According to r2SCAN0, WLiCsO4 [#82] has a volume of the conventional unit cell of 284.9 Å³ and a number of atoms in the cell of 14.
At the r2SCAN level, NbZnGaAl [I-4m2] shows a volume of the conventional unit cell of 125.3 Å³ and a number of atoms in the cell of 8.
At the PBEsol level, MnCuRbTe2 [#119] shows a volume of the conventional unit cell of 275.8 Å³, a number of atoms in the cell of 10 and a volume per atom of 27.58 Å³.
According to r2SCAN, Bi2Ir3Fe4Ti9 [#44] has a volume of the conventional unit cell of 590.8 Å³ and a number of atoms in the cell of 36.